First-principles data

compound & space group & theory & remark & result \\
\hline
Sn$_2$Te$_2$Se & No. 12 & rVV10 & - & volume of the unit cell 311.6 Å³; number of formula units Z 2 \\
Pb$_3$Cd$_2$S$_5$ & No. 139 & PBEsol & - & unit cell volume (20 atoms) 469.3 Å³; volume per atom 23.46 Å³ \\
Hf$_4$Cu$_4$Ge$_2$Si$_2$Bi$_3$Sb & No. 42 & PBEsol & - & cell volume 1185 Å³; number of formula units Z 4; volume per atom 18.52 Å³ \\
C$_{21}$H$_{15}$N$_3$O & No. 2 & r2SCAN+rVV10 & - & unit cell volume (80 atoms) 745.6 Å³ \\
SrBaAsCl & R3m & r2SCAN & - & unit-cell volume (hexagonal axes) 408.2 Å³; number of atoms in the cell 12 \\
plumbous bromide & No. 186 & rVV10 & - & volume of the unit cell 213.0 Å³; number of atoms in the cell 6 \\
NbWS4 & P-6m2 & GFN1-xTB (tight binding) & - & volume of the unit cell 100.8 Å³; number of atoms in the cell 6 \\
Hf$_2$TiN$_3$ & No. 139 & PBEsol & - & unit-cell volume (Z = 2) 130.0 Å³ \\
MgCdHg$_4$Se$_2$Te$_4$ & No. 5 & r2SCAN & - & unit cell volume (24 atoms) 752.3 Å³ \\
body-centered cubic elemental sodium & - & PBEsol+D3(BJ) & - & cell volume V (2 atoms) 65.49 Å³; volume per atom 32.75 Å³ \\
CaPdNiP2 & I-4m2 & r2SCAN+SOC & - & conventional cell volume (Z = 2) 154.3 Å³; volume per atom 15.43 Å³ \\
Na$_2$ZnSiS$_2$Se$_2$ & No. 42 & PET-OMAD-S (machine-learned potential) & - & volume of the conventional unit cell 767.3 Å³; number of formula units Z 4 \\
Li$_2$ZnSiS$_4$ & No. 121 & HSE06 & - & unit-cell volume 306.3 Å³; number of atoms in the cell 16 \\
LiTlSe & P3m1 & r2SCAN+rVV10 & - & conventional cell volume 75.84 Å³; number of formula units Z 1; volume per atom 25.28 Å³ \\
HfNbRuCu & Pmmm & r2SCAN+rVV10 & - & unit cell volume 63.89 Å³; number of formula units Z 1 \\
Sr2ZrSnO6 & C2/m & SevenNet-0 (machine-learned potential) & - & volume of the unit cell 281.7 Å³; number of formula units Z 2 \\
BeCd$_2$HgTe$_4$ & No. 6 & revPBE & doubtful: the cell isn't fully relaxed & unit cell volume (8 atoms) 269.8 Å³; volume per atom 33.72 Å³ \\
ilmenite AgSbO3 & R-3 & PET-OMAD-S (machine-learned potential) & - & unit cell volume (hexagonal axes, 30 atoms) 411.1 Å³; volume per atom 13.70 Å³ \\
TiNiGe$_2$Si$_2$ & No. 5 & r2SCAN & - & unit-cell volume 172.4 Å³; number of atoms in the cell 12 \\
Ba$_4$AuZn$_2$ & No. 63 & r2SCAN & - & cell volume V 1202 Å³; number of formula units Z 4 \\
PbB2GeO6 & R-3 & MACE-MPA-0 (machine-learned potential) & - & volume of the unit cell (hexagonal axes, 30 atoms) 340.9 Å³; volume per atom 11.36 Å³ \\
Eu$_2$YTaO$_6$ & No. 14 & r2SCAN & - & volume of the unit cell (Z = 2) 278.2 Å³ \\
Pt3NiSi4 & Pm & PBEsol & - & cell volume V (Z = 1) 113.2 Å³; volume per atom 14.14 Å³ \\
Co$_6$Pd & No. 12 & MEAM (force field) & - & volume of the conventional unit cell (14 atoms) 164.6 Å³ \\
beta-niobium hemicarbide & No. 162 & HSE06 & - & cell volume V (Z = 3) 124.3 Å³; volume per atom 13.81 Å³ \\
HfZr6N7 & R-3m & r2SCAN & - & volume of the conventional unit cell (hexagonal axes) 503.5 Å³; number of atoms in the cell 42; volume per atom 11.99 Å³ \\
PbSnI$_6$ & No. 146 & PBE+D3 & - & unit cell volume (hexagonal axes) 1049 Å³; number of formula units Z 3 \\
NbCuNi$_6$ & No. 65 & vdW-DF-cx & - & volume of the unit cell 182.7 Å³; number of atoms in the cell 16 \\
AuIn₃Sr₄N₄ & I4mm & PBEsol & - & conventional cell volume (24 atoms) 469.2 Å³; volume per atom 19.55 Å³ \\
Sr4Pd6Zn2Al7Ga & I-42m & r2SCAN & - & cell volume V 808.3 Å³; number of formula units Z 2 \\
Ba2Ag3AuSn4 & P-4m2 & r2SCAN & - & unit cell volume (10 atoms) 267.3 Å³; volume per atom 26.73 Å³ \\
K$_2$AgF$_5$ & No. 5 & r2SCAN & - & unit-cell volume 301.9 Å³; number of formula units Z 2 \\